DFT results

When Sr₇Sn₂Bi₂ (space group R3̄m) (temperature: 900, bands: hse06, doping: 19) is calculated with r2SCAN's bands fitted to HSE06's (with spin-orbit coupling), the band gap (+) or band overlap (−) of the band structure used, in HSE06 with SOC is 1.04 eV.
When MgZn2Te3 (space group Imm2) (temperature: 900, bands: hse06, doping: 20) is calculated with r2SCAN's bands fitted to HSE06's (with spin-orbit coupling), the band gap (+) or band overlap (−) of the band structure used, in HSE06 with SOC is 2.27 eV.